## ZnBeS2 in Pmc21
HSE06 results
unit-cell volume (8 atoms): 135.8 Å³
volume per atom: 16.97 Å³

## orthorhombic NbF3 in Ibam
r²SCAN results
volume of the conventional unit cell (Z = 4): 277.9 Å³
volume per atom: 17.37 Å³

## monoclinic TiZrHfS2Se4 in Cm
r²SCAN+D3(BJ) results
unit cell volume (Z = 2): 420.3 Å³
volume per atom: 23.35 Å³

## cubic Sn4Ir4Nb3 in P-43m
r²SCAN results
volume of the conventional unit cell: 238.5 Å³
number of formula units Z: 1

## orthorhombic Mg3PbSeTe3 in Pmm2
optB88-vdW results
cell volume (Z = 1): 287.2 Å³

## tetragonal GaBP2 in P-4m2
PBEsol results
cell volume V (4 atoms): 61.87 Å³
volume per atom: 15.47 Å³

## tetragonal SnCsICl2 in P4/mmm
PET-OMAD-S (machine-learned potential) results
unit cell volume: 187.1 Å³
number of atoms in the cell: 5

## hexagonal MgCsCl3
r²SCAN results
unit-cell volume: 283.5 Å³
number of formula units Z: 2